{"formula": "amorphous Sb49Te32S19 (at.%)", "xc": "r2SCAN+rVV10", "remark": "a learned potential made the glass; its conductivities tend to be high", "Cahill-Pohl minimum thermal conductivity at 300 K [W/(m·K)]": 0.27, "high-temperature amorphous limit of thermal conductivity (Cahill–Pohl) [W/(m·K)]": 0.27, "compressional wave velocity [km/s]": 2.37, "transverse sound speed cT [km/s]": 1.27}
{"formula": "La2LuO3", "sg": "P-3m1", "xc": "r2SCAN", "cell volume per atom [A^3/atom]": 15.6}
{"formula": "BaAgIn", "sg": "C2/m", "xc": "r2SCAN", "remark": "metallic, and in good metals electrons carry most of the heat", "ratio of bulk modulus to shear modulus": 2.34, "longitudinal speed of sound [km/s]": 2.64, "shear sound velocity [km/s]": 1.38, "mean sound velocity vm [km/s]": 1.54, "Debye temperature TD [K]": 147, "κL,min [W/(m·K)]": 0.31}
{"formula": "Tl2NpGeSe4", "sg": "P2/m", "xc": "r2SCAN+rVV10", "E_hull [meV/atom]": 44, "cohesive energy (E_coh) [eV atom⁻¹]": 3.90, "density ρ [g/cm3]": 7.68, "DFT+SOC formation energy [eV atom⁻¹]": -0.799}
{"formula": "Zn4OS3", "sg": "P-43m", "case": "(110) surface plane, Zn2OS termination above Zn, from the bulk band edges", "xc": "r2SCAN", "surface ionization energy [eV]": 5.82}
{"formula": "TaMoPt6", "sg": "Pmm2", "xc": "r2SCAN", "tantalum electric field gradient (Vzz) [×10²¹ V/m²]": 8.73, "quadrupole asymmetry parameter for tantalum": 0.05, "Ta quadrupolar coupling magnitude [MHz]": 669, "highest pure quadrupole resonance frequency of tantalum [MHz]": 143, "molybdenum electric field gradient (Vzz) [×10²¹ V/m²]": -2.32, "quadrupole asymmetry parameter for molybdenum": 0.73}
{"formula": "W4MoC5", "sg": "P-6m2", "case": "tungsten-site niobium (site 1 of 2), 1 in 16", "xc": "BEEF-vdW", "electronic density of states near the Fermi level (within about 0.4 eV) [states/eV per atom]": 0.213}
{"formula": "MoNi2", "sg": "Fd-3m", "case": "on the lattice of NbNi2", "xc": "HSE06", "electronic density of states near the Fermi level (within about 0.2 eV) [states/eV per atom]": 0.474, "spin polarization ratio near the Fermi energy [%]": -17.79, "max. atomic spin moment ms [μB]": 0.930}